Computed values

compound	space group	theory	volume of the conventional unit cell (Z = 2) [Å³]	volume per atom [Å³]
Cu2Nb2O7	C2/m	DFT-HSE06	297.7	13.53